First-principles data

Ga4BAs5 (I-4m2) by GGA-PBEsol -> volume of the unit cell 413.0 Å³, number of atoms in the cell 20, volume per atom 20.65 Å³
La2Mn3Ir3Ge4 (P2/m) by MACE-MPA-0 (machine-learned potential) -> volume of the unit cell 212.5 Å³, number of formula units Z 1
VMo2Mn6Si3 (C2/m) by HSE -> volume of the unit cell 274.4 Å³, number of atoms in the cell 24
VMoO5 (Amm2) by PET-OMat-S (machine-learned potential) -> volume of the unit cell (Z = 2) 182.2 Å³
MgPt2Zn (P4/mmm) by GGA-PBEsol -> volume of the unit cell 58.11 Å³, number of formula units Z 1, volume per atom 14.53 Å³
CsLiBaBr4 (P2_1/m) by r2SCAN+rVV10 -> volume of the unit cell (Z = 2) 482.6 Å³, volume per atom 34.47 Å³
Na2Fe5O8 (P-4) by r²SCAN -> volume of the unit cell (Z = 1) 199.9 Å³
ScGa (Cmcm) by GGA-PBEsol -> volume of the unit cell (Z = 4) 155.1 Å³
In5Sn2Bi5 (C2/m) by r2SCAN+rVV10 -> volume of the unit cell (Z = 2) 691.9 Å³
LaAgF4 (P4/mmm) by DFT-LDA -> volume of the unit cell 89.18 Å³, number of atoms in the cell 6
S (I4/mmm) by HSE06+D3(BJ) -> volume of the unit cell (4 atoms) 84.32 Å³
ThGeTe (I4/mmm) by AM05 -> volume of the unit cell (12 atoms) 314.6 Å³
Ca2BiMnO6 (P21/c) by HSE -> volume of the unit cell 244.8 Å³, number of atoms in the cell 20
Ca2Al3 (Immm) by r²SCAN -> volume of the unit cell (Z = 2) 245.1 Å³
TaRu2Si (P4/mmm) by DFT-LDA -> volume of the unit cell (4 atoms) 54.50 Å³
Y3Au4In5 (P-43m) by r²SCAN -> volume of the unit cell (12 atoms) 300.8 Å³